At the phonons alone in r2SCAN, at 300 K level, Sc3CS2 [C2/m] (spin-orbit: if heavy) shows a ρph(300 K) of 21.14 micro-ohm cm and a conduction-electron mean free path at 300 K calculated with r2SCAN plus any correction for spin-orbit interaction of 8.7 nm.

According to r2SCAN+rVV10, As2S3O12 [P21/c] has an average atomic basin volume of arsenic from Bader analysis of 15.2 Å3, an average atomic basin volume of sulfur from Bader analysis of 3.7 Å3 and an average atomic basin volume of oxygen from Bader analysis of 15.6 Å3.

At the DFT (r2SCAN) level, ScNi2Ga [Fm-3m] shows a superconducting gap Δ of 0.076 meV, a London penetration length of 44 nm, a SC coherence length (ξ) of 970 nm, a phonon-enhanced Sommerfeld coefficient of 7.9 mJ/(K² mol of formula units), a D(EF) including both spins of 0.58 per eV per atom and a ħΩ_p of 5.4 eV.

At the r2SCAN+rVV10 level, P-3m1 SnS2(0001)/Imm2 SrSi6N8(110), coincidence cell 2 shows a shortest nearest-neighbour distance across the interface of 2.13 Å.

According to PET-OMat-S (machine-learned potential), In4Al2Sb3As3 [P-4m2] (+1.2% biaxial strain in the (001) plane) has a cell volume per atom of 31.1 Å3/atom.

According to r2SCAN+rVV10, amorphous Ge40Se40Te20 (remark: a learned potential made the glass) has a mass density of 4.816 g cm⁻³, an elastic modulus of 22.949 GPa, an average atomic coordination of 2.780, an average bond distance of 2.505 Å and a ΔE_form of -0.099 eV atom⁻¹.

At the DFT (r2SCAN) level, KAgNpS3 [Cmcm] shows a hull distance of 0.0 meV atom⁻¹, a cohesive energy of 4.28 eV atom⁻¹, a ρ of 5.28 g cm⁻³ and a formation energy with SOC of -1.444 eV atom⁻¹.

According to DFT (r2SCAN), a ZrTi2O6(10-12) slab [P-31m] has a surface energy of 1.04 J/m².

According to DSH, Cd2MnI5Cl [Cm] (+1.5% uniaxial strain along [100]) has a computed E_gap of 3.97 eV.

At the r2SCAN+rVV10 with HSE06 band edges level, a P-3m1 Nd2O3(0001)/R-3m Bi2Te3(0001) junction (remark: 4f levels left out) shows a valence band lineup (Nd2O3 measured from Bi2Te3) of -1.46 eV and a conduction band lineup (Nd2O3 measured from Bi2Te3) of 3.55 eV.

According to DFT (r2SCAN), Zn4Be3Si3O13 [P-43n] has a cell volume per atom of 10.8 Å3/atom.

At the r2SCAN+rVV10 level, ZrNBr [R-3m] (at 600 K) shows a size of cubic forces relative to harmonic forces in per cent for classical thermal motion of 17, a 100 × τ_4ph⁻¹/τ_total⁻¹ for heat-carrying modes of 10 and a percent of lattice heat conduction due to interband phonon tunneling of 2.